SnOF2 [P2_1, No. 4] by r2SCAN meta-GGA → elastic constant (C46) -0.6 GPa
BeZnS2 [P3m1, No. 156], at 300 K by r2SCAN meta-GGA → lattice thermal conductivity (a) 29 W/(m K), lattice thermal conductivity (b) 29 W/(m K), lattice thermal conductivity (c) 23 W/(m K)
In2PoSe2 [I4_1md, No. 109] by r²SCAN+rVV10 → electron mass (in the ab plane) 0.17 m_e, electron mass (along c) 0.18 m_e
NbTa2In2Se6 [R32, No. 155] by r2SCAN meta-GGA → field gradient Vzz (Se) 4.54 ×10²¹ V/m², field gradient's asymmetry (Se) 0.52
Zn2BaSi2O7(0 0 1) slab [Cmcm, No. 63], terminated by a half-occupied layer of Zn over 2 O by r2SCAN meta-GGA → outer atoms move out from slab middle (Zn) -0.35 Å
AlWV2 [Ama2, No. 40] by r2SCAN meta-GGA → density 9.11 g/cm³
Ti3Ca2O8 [C2/m, No. 12], Nb substitutional on Ti (Nb_Ti), site 4h at 0 0.27 0.5 by r²SCAN with HSE06 band edges (remark: further charges may be stable) → transition level above valence band (+1/0) 3.62 eV
CsSnP [R3m] by DFT (PBEsol) (remark: doubtful) → static dielectric constant 12.5
AlInNi2O5 [C2/m, No. 12] by r²SCAN+U → density 5.90 g/cm³
Zr2CoSi2 [C2/m], +1.5% uniaxial strain along [001], other dimensions held by DFT (PBEsol) → density of states within about 0.2 eV of the Fermi level 0.715 states/eV per atom, energy relative to the unstrained cell 3.203 meV/atom, uniaxial stress, positive in tension 4.319 GPa
ErSmS2Br2 [Pmm2, No. 25] by r²SCAN+rVV10 → hole mass (along b) 0.21 m_e, hole mass (along a) 1.1 m_e
rutile SnO2 [P42/mnm], Ga on Sn's site next to N on O's site by HSE06 hybrid DFT (remark: Ga_Sn–N_O(+3) has rearranged away from the named sites) → metastable transition level above valence band (+3/+2) 1.98 eV, metastable transition level below conduction band (+3/+2) 0.86 eV
Co3CrO8 [Cc] by r²SCAN+U → electron density of states mass 6.2 m_e, effective density of conduction states at 300 K 3.8e+20 per cm³, distance to the next conduction band of its spin 0.55 eV, hole mass 4.5 m_e, hole density of states mass 6.0 m_e, effective density of valence states at 300 K 3.7e+20 per cm³
Ir2Ni3 [R-3m, No. 166], recoil-free γ-ray resonance absorption by iridium-193 by r2SCAN meta-GGA → isomer shift against Ir metal (Ir) 0.77 mm/s
ordered Mg0.5Cd0.5Sb [P2_1/c, No. 14], temperature: 600, bands: hse06, carriers: electrons, doping: 19 by AMSET without the carriers' screening of phonons (r²SCAN's bands fitted to HSE06's, with spin-orbit coupling) → Seebeck coefficient with 10¹⁹ electrons per cm³ at 600 K by AMSET -364 μV/K, peak power factor with electrons at 600 K by AMSET 50.4 μW/(cm K²), peak power factor with electrons at 600 K by AMSET along the best axis 62.9 μW/(cm K²), ratio of the best axis's peak power factor with electrons at 600 K by AMSET to the worst axis's at that doping 1.8, peak figure of merit with electrons at 600 K for an assumed lattice 1.48
Zr2S [P6_3/mmc, No. 194] by DFT (PBEsol) → density of states within about 0.2 eV of the Fermi level 0.435 states/eV per atom
Zr3NbC4 [R-3m] by PBEsol+DMFT at 600 K with a fixed double counting, paramagnetic → paramagnet's gap by DMFT 0.0 eV, mass enhancement by DMFT 1.03, electronic heat capacity coefficient γ by DMFT, per formula unit 5.4 mJ/(mol K²), largest instantaneous local moment along one axis by DMFT 1.65 μB, paramagnet's largest lasting local moment along one axis by DMFT 0.06 μB
IrNiFe14 [Cmmm, No. 65] by r²SCAN + SOC → magnetic anisotropy energy 0.011 meV per magnetic atom, magnetic hardness parameter 0.17, spin magnetisation 2.41 T
Cu4As6N12O [I-43m], at 12 GPa by DFT (PBEsol) → magnetic moment 0.02 μB per atom
Fe4YLa3O12 [Pm, No. 6] by r²SCAN+U → bulk modulus 180 GPa
Ga2PdSr3 [Pnma, No. 62] by r2SCAN meta-GGA → magnetic moment 0.04 μB per atom
Bi2FeGaO6 [P21/c] by r²SCAN+U → field gradient Vzz (Ga) 0.40 ×10²¹ V/m², field gradient's asymmetry (Ga) 0.91, quadrupole coupling size (Ga) 1.66 MHz, highest NQR line (Ga) 0.937 MHz
Cs2Ag2TiS4 [P42/mcm] by r²SCAN+rVV10 → shear modulus 16.1 GPa, Young's modulus 41.0 GPa, Poisson ratio 0.27, density 4.46 g/cm³, hydrostatic bulk modulus 30.0 GPa, universal anisotropy index 0.22
Pt3PdLa2As4 [P-4m2, No. 115] by r2SCAN meta-GGA → field gradient Vzz (La) -1.96 ×10²¹ V/m², field gradient's asymmetry (La) 0.64, quadrupole coupling size (La) 9.77 MHz, highest NQR line (La) 2.00 MHz